DFT results

Within HSE06, the Be–Si complex (Be_Ga–Si_In) in CuAu-type In0.5Ga0.5As (an ordered alloy) (remark: shallow levels aren't counted) is found to have an only thermodynamically stable charge state of 0 e. Ag4Al3(100) in C2/m (11.0 Å film) was studied in PET-OMat-S (machine-learned potential), where its γ_surf equals 0.84 J/m2. Within r²SCAN, Cs2Ag(CO3)2 in C2/m is found to have an effective hole mass parallel to b of 0.15 m_e. Hf2MnAu in P4/mmm was studied in r²SCAN, where its optical absorption per unit volume of a small spherical particle in water between 400 and 700 nm equals 20 μm²/μm³ and its optical absorption per unit volume of a small spherical particle in water between 700 and 1350 nm equals 5.5 μm²/μm³. Pt2AgGa2 in P-3m1 (on the lattice of Pt2ZnGa2) was studied in PBEsol, where its minimum optical phonon frequency ω_min at the Γ point (imaginary modes negative) equals 84.42 1/cm. Sr2SnBi2(011) in Cmc2_1 was studied in r²SCAN+rVV10 (remark: may be polar), where its γ_surf equals 0.57 J/m2. Within r²SCAN, BaSr2Ag6 in P6/mmm is found to have a plasma frequency of 4.61 eV, a root mean square (RMS) electron velocity on the Fermi surface of 8.16 ×10⁵ m/s, a product of resistivity and mean free path of 19.6 ×10⁻¹⁶ Ω m², a plasma frequency along the direction where it is lowest of 3.72 eV, a max. plasma freq. of 4.99 eV and a product of resistivity and electron mean free path along the most favourable axis of 17.1 ×10⁻¹⁶ Ω m². Within r²SCAN, Pd3Au12Zn in P4/mmm is found to have a R(450 nm) of 54 %, a R(550 nm) of 55 %, a R(633 nm) of 63 % and a R(650 nm) of 66 %.